Computed values

PBEsol+D3 predicts that RbK₄CuSb₂ (R3̄m, rhombohedral) has an energy of formation of -0.38 eV per atom.